| formula | symmetry | method | result |
|---|---|---|---|
| HfVSi2 | Pmmm | optB88-vdW | unit-cell volume (Z = 1) 62.44 Å³ |
| MgO5SnSr2 | Cmc2_1 | r2SCAN meta-GGA | unit cell volume (Z = 4) 496.1 Å³ |
| NW | P6_3mc | DFT (PBEsol) | unit-cell volume (4 atoms) 46.19 Å³ |
| SSeZr | P6_3mc | PBE+D3(BJ) | volume of the unit cell 136.8 Å³; number of atoms in the cell 6 |
| K2O4ZnZr | F-43m | DFT (PBE) | unit cell volume 720.9 Å³; number of atoms in the cell 32 |
| Ca2Se3Y | C2/m | r2SCAN meta-GGA | unit cell volume (Z = 2) 301.7 Å³ |
| AlCu2Sc2 | P4/mbm | r2SCAN meta-GGA | conventional cell volume 170.4 Å³; number of atoms in the cell 10 |
| MnNi3O6 | P-1 | r2SCANh | cell volume V 182.4 Å³; number of atoms in the cell 20 |
| MgGeAs2 | I-42d | PET-OMat-S+D3(BJ) (machine-learned potential) | unit cell volume (Z = 4) 393.2 Å³ |
| NaO8PuSeW | I-4 | r2SCAN meta-GGA | volume of the unit cell (Z = 2) 316.6 Å³ |
| LiMn2O4 | C2/m | r2SCAN+U | volume of the unit cell (Z = 4) 263.2 Å³ |
| CaMgZr2N4 | P2/m | r2SCAN meta-GGA | unit cell volume 99.76 Å³; number of formula units Z 1; volume per atom 12.47 Å³ |
| Ni3Pd5Se2 | P1 | r2SCAN meta-GGA | volume of the conventional unit cell (10 atoms) 142.3 Å³ |
| AlGa3N4 | Cm | DFT (PBEsol) | cell volume V (16 atoms) 188.5 Å³; volume per atom 11.78 Å³ |
| 19H-CSi | - | DFT (PBEsol) | unit cell volume 392.7 Å³; number of formula units Z 19 |
| β-N4Sn3 | - | DFT (PBEsol) | unit cell volume 237.4 Å³; number of formula units Z 2 |
| Bi2CaCs2Sr | P2_1/m | r2SCAN meta-GGA | conventional cell volume 530.3 Å³; number of formula units Z 2 |
| Ba3NP | P6_3/mmc | HISS | unit cell volume (Z = 2) 292.9 Å³ |
| PtTa | Pmma | r2SCAN+SOC | cell volume V 64.60 Å³; number of formula units Z 2 |
| AlGaNSb | Cc | DFT (PBEsol) | cell volume V 284.1 Å³; number of atoms in the cell 16 |
| As4BeMgPb2 | I-4 | PET-OMAD-S (machine-learned potential) | volume of the unit cell 411.9 Å³; number of formula units Z 2; volume per atom 25.74 Å³ |
| ClNbO8Pb2Se2 | P2_1 | r2SCAN+rVV10 | unit cell volume 454.4 Å³; number of atoms in the cell 28 |
| Bi8Te3Se3 | C2/m | DFT (PBE) | unit cell volume 951.0 Å³; number of formula units Z 2 |
| orthorhombic Co2P | - | MACE-MPA-0 (machine-learned potential) | cell volume (Z = 4) 126.8 Å³ |